Calculated properties

hexagonal SiC (silicon carbide) (space group P-6m2) | DFT (r2SCAN) | volume of the unit cell (Z = 2): 43.74 Å³
monoclinic FeOI (space group P2/c) | rVV10 | unit cell volume (Z = 2): 123.8 Å³ | volume per atom: 20.63 Å³
AgTeSe4 (space group P2/c) | PET-OMat-S (machine-learned potential) | cell volume V (12 atoms): 341.4 Å³
rhombohedral Sn2SSe (space group R-3m) | optB88-vdW | unit cell volume (hexagonal axes): 328.7 Å³ | number of formula units Z: 3